Simulation summary

Calculations on K2TlAlO4 (I-4) with r²SCAN yield an average Bader volume of K of 19.1 Å^3, an average Bader volume of Tl of 19.5 Å^3, an average Bader volume of Al of 3.7 Å^3 and an average Bader volume of O of 17.6 Å^3.
Calculations on TlNa$_{6}$Br$_{8}$ (Fm$\bar{3}$m, #225) with r2SCAN+rVV10 yield an average Bader volume of Na of 9.5 Å^3, an average Bader volume of Tl of 24.3 Å^3 and an average Bader volume of Br of 41.1 Å^3.
With r²SCAN, we obtain for AgZn2GaSe4 (I-42m) an average Bader volume of Ag of 23.1 Å^3, an average Bader volume of Zn of 14.9 Å^3, an average Bader volume of Ga of 14.6 Å^3 and an average Bader volume of Se of 30.7 Å^3.
Calculations on Zn$_{17}$NbSc (R3m, #160) with r²SCAN yield an average Bader volume of Sc of 12.7 Å^3, an average Bader volume of Nb of 18.2 Å^3 and an average Bader volume of Zn of 14.5 Å^3.
With r²SCAN, we obtain for Pd$_{2}$Ni$_{5}$Fe (I4/mmm, #139) an average Bader volume of Fe of 10.3 Å^3, an average Bader volume of Ni of 11.1 Å^3 and an average Bader volume of Pd of 14.6 Å^3.
Calculations on Al$_{3}$Sr$_{8}$ (P$\bar{1}$, #2) with r²SCAN yield an average Bader volume of Sr of 27.4 Å^3 and an average Bader volume of Al of 71.7 Å^3.
With r2SCAN+rVV10, we obtain for CuCeFrTe$_{3}$ (Cmcm, #63) an average Bader volume of Fr of 43.2 Å^3, an average Bader volume of Ce of 20.8 Å^3, an average Bader volume of Cu of 16.7 Å^3 and an average Bader volume of Te of 44.7 Å^3.
With r²SCAN, we obtain for Sr4CuAg3 (Pmm2) an average Bader volume of Sr of 23.6 Å^3, an average Bader volume of Cu of 34.6 Å^3 and an average Bader volume of Ag of 39.2 Å^3.
Calculations on Na$_{8}$SiSb$_{4}$ (Fd$\bar{3}$m, #227) with r2SCAN+rVV10 yield an average Bader volume of Na of 11.5 Å^3, an average Bader volume of Si of 20.6 Å^3 and an average Bader volume of Sb of 63.3 Å^3.
With r²SCAN, we obtain for Au$_{2}$Cu$_{2}$ZrMg$_{2}$Sc (P$\bar{4}$m2, #115) an average Bader volume of Sc of 11.2 Å^3, an average Bader volume of Mg of 5.8 Å^3, an average Bader volume of Zr of 14.4 Å^3, an average Bader volume of Cu of 20.6 Å^3 and an average Bader volume of Au of 30.2 Å^3.
With r²SCAN, we obtain for Sc2AuSi2 (P4/mbm) an average Bader volume of Sc of 11.3 Å^3, an average Bader volume of Au of 25.8 Å^3 and an average Bader volume of Si of 19.4 Å^3.
With r²SCAN, we obtain for Er$_{2}$SrS$_{4}$ (Pnma, #62) an average Bader volume of Sr of 18.8 Å^3, an average Bader volume of Er of 14.8 Å^3 and an average Bader volume of S of 30.0 Å^3.